According to r2SCAN, the V_Y–Hf_Y pair in cubic Y2O3 [Ia-3, no. 206] has a metastable (0/-) CTL above the VBM of 0.51 eV and a metastable (-/2-) CTL above the VBM of 0.69 eV.
According to rVV10, an ultrathin sheet of GeO [Pmn21, no. 31] (2 layers) has a surface EA of 3.16 eV.
At the r2SCAN+rVV10 level, monolayer WSSe (Se side down) on Rh(110) shows an unrelaxed work of separation W_sep of 1.31 J m⁻², an interlayer distance of 2.32 angstrom, a contact work function of 4.58 eV and a vacuum-level shift ΔE_vac upon sheet adsorption of 0.461 eV.
At the r2SCAN level, Ti6IrN [P-1] shows an average atomic basin volume of titanium from Bader analysis of 12.9 Å³, an average atomic basin volume of iridium from Bader analysis of 30.1 Å³ and an average atomic basin volume of nitrogen from Bader analysis of 11.1 Å³.
According to r2SCAN+rVV10 with HSE06 band edges, Pnma SrZrO3(001) on Fm-3m Rb2O(110) has a valence band offset ΔE_v (positive if lower in Rb2O) of -1.83 eV and a conduction band offset ΔE_c (positive if lower in Rb2O) of 0.72 eV.
According to r2SCAN+rVV10, Zr3GeO8(101) [I-42m] on a KHgF3(110) [Pm-3m] substrate has a work per unit area to separate the interface into two free surfaces of 1.75 J m⁻² and a closest atomic contact across the interface of 2.04 angstrom.
At the r2SCAN+rVV10 level, CaSbTe2F [P4/nmm] shows a Re ε_r at 633 nm wavelength of -0.70 and an imaginary part of the dielectric function at 633 nm of 7.8.
According to r2SCAN with HSE06 band edges, the V_O defect in Ti3O3N2 [Cmcm, no. 63] (site 8f at 0 0.04 0.12, in equilibrium with the phases into which the crystal would decompose) (remark: further charges may be stable) has a formation energy for E_F in the middle of the band gap of 0.43 eV.